Simulation summary

| formula | functional | unit cell volume [Å³] | number of atoms in the cell | volume per atom [Å³] |
|---|---|---|---|---|
| BC8 Sn | GFN1-xTB (tight binding) | 479.7 | 16 | 29.98 |